Simulation summary

Q: What does r²SCAN give for Tl2BeGeTe4 (space group I-42m)?
A: The magnetic moment is 0.00 μB per formula unit.

Task: estimate the GGA-PBEsol result for C15 LaMg₂.
Answer: total spin moment per formula unit 0.00 μB

Task: estimate the r²SCAN result for Mn₈C₃N (space group C2/m, #12) (remark: another spin order may be lower).
Answer: magnetic moment 21.15 μB per formula unit

Task: estimate the r²SCAN result for Ni₃ScF₁₅ (space group P6₃/mcm, #193).
Answer: net moment 0.00 μB/formula unit